Ba2Zn4GaSn3 (#115) | r²SCAN | theoretical density: 6.48 g cm⁻³
high-temperature clinoenstatite (MgSiO3) | r²SCAN | theoretical density: 3.10 g cm⁻³ | decomposition energy ΔE_d (compound minus competing phases): 7 meV/atom | cohesive energy: 6.04 eV/atom; vs lab value: MgSiO3 (enstatite, Pbca): density 3.19 g/cm³ (initial density before shock)
LiGaO2 (#166) | HSE06 | theoretical density: 4.194 g cm⁻³ | average nearest-neighbor distance: 1.818 Å | a-axis lattice constant: 2.990 Å | unit-cell parameter c: 16.68 Å | average Li-site bond length (2 nearest neighbors): 1.755 Å; vs lab value: LiGaO2 (orthorhombic, Pna21): density 4.17 g/cm³ (single crystal)
rock-salt CaO (Fm-3m) | r2SCAN+rVV10 | theoretical density: 3.41 g cm⁻³ | decomposition energy ΔE_d (compound minus competing phases): -976 meV/atom | cohesive energy: 5.81 eV/atom; vs lab value: density 3.32 g/cm³ (lime, cubic), cohesive energy 5.46 eV per atom (atomization enthalpy at 298 K, from measured heats, thermochemical cycle)